Calculated properties

DFT (r2SCAN) gives SrGa4 (I4/mmm) a cell volume V of 209.3 Å³, a number of atoms in the cell of 10 and a volume per atom of 20.93 Å³.
r2SCAN+rVV10 gives trigonal Hg1 Mg3 S1 Te3 (P3m1) a cell volume V (8 atoms) of 246.6 Å³.
MACE-MPA-0 (machine-learned potential) gives rhombohedral Be1 S2 Se3 Zn4 (R3m) a cell volume V (hexagonal axes) of 635.9 Å³ and a number of formula units Z of 3.
MACE-MPA-0 (machine-learned potential) predicts that tetragonal Al2 In1 Li3 Se6 (I-4) has a cell volume V (Z = 4) of 1190 Å³.
DFT-PBE gives KCaCO3F (P-6m2) a cell volume V (7 atoms) of 103.3 Å³ and a volume per atom of 14.76 Å³.
r2SCAN+D3 predicts that cubic antiperovskite MgNi₃C has a cell volume V (Z = 1) of 53.40 Å³ and a volume per atom of 10.68 Å³.
optB86b-vdW gives CaRu2GeAs (I4mm) a cell volume V (10 atoms) of 180.7 Å³.
DFT (r2SCAN) predicts that Zr3AuZn2 (P4mm) has a cell volume V of 114.5 Å³ and a number of atoms in the cell of 6.
DFT-PBE gives trigonal Ge2 Hf1 O8 Si1 (P3) a cell volume V of 239.0 Å³ and a number of formula units Z of 1.
rSCAN predicts that trigonal Ge3 Si7 Sn2 (P3m1) has a cell volume V (Z = 1) of 276.1 Å³.
DFT-PBEsol gives rhombohedral Al3 As4 Ga2 P1 (R3m) a cell volume V (hexagonal axes, 30 atoms) of 667.7 Å³.
DFT (r2SCAN) gives rhombohedral Ga2 Hf5 Si3 (R-3m) a cell volume V (hexagonal axes, 30 atoms) of 592.4 Å³.